SnGeSe4 in P1
functional: PBEsol
volume of the unit cell: 566.3 Å³
number of atoms in the cell: 18
volume per atom: 31.46 Å³

PtCoGeSi in Pm
functional: PBE
unit cell volume (Z = 2): 114.8 Å³

TaMoAu2 in Cmmm
functional: PBEsol
unit cell volume: 131.0 Å³
number of atoms in the cell: 8
volume per atom: 16.37 Å³

Rb3Ga4AsBr12 in I23
functional: r2SCAN+rVV10
unit-cell volume (40 atoms): 1279 Å³

TlLuO2 in R-3m
functional: r2SCAN
volume of the unit cell (hexagonal axes, Z = 3): 194.8 Å³

HfZr2TiN4 in P2/m
functional: PET-OMAD-S (machine-learned potential)
cell volume V: 88.75 Å³
number of atoms in the cell: 8

Na2CaCoCl6 in R3
functional: r2SCAN+U
volume of the unit cell (hexagonal axes): 714.6 Å³
number of formula units Z: 3

W7Mo in P-4m2
functional: GFN1-xTB (tight binding)
unit cell volume: 142.4 Å³
number of formula units Z: 1

tetragonal ZrOS
functional: HSE06
conventional cell volume (Z = 2): 81.37 Å³

KSbTe2 in P4mm
functional: BEEF-vdW
unit-cell volume: 164.4 Å³
number of formula units Z: 1

LaAuZn2Ge in I4mm
functional: PBEsol
unit-cell volume: 196.1 Å³
number of atoms in the cell: 10

CaNiO3 in Cmcm
functional: r2SCAN
unit cell volume: 198.8 Å³
number of atoms in the cell: 20

K2NiO3 in Imma
functional: r2SCAN+U
cell volume V (Z = 4): 338.4 Å³

HgVO3 in R-3
functional: r2SCAN+U
cell volume V (hexagonal axes): 533.4 Å³
number of formula units Z: 6

PbFe2(AsO4)2(OH)2 in C2/m
functional: r2SCAN+U
volume of the unit cell: 395.1 Å³
number of atoms in the cell: 34

Ti5In4Al in P4/mmm
functional: r2SCAN
unit-cell volume: 185.3 Å³
number of atoms in the cell: 10